Computed values

Formula, Symmetry, Functional, Powder d [pm/V], Largest d with pump and harmonic polarised alike [pm/V], Miller ratio [pm/V]
silicon dioxide, "Cmc21, #36", r²SCAN, 0.08, 0.12, 0.089
Ca2CdP2, Cmc21, r²SCAN, 9.12, 14.8, 0.023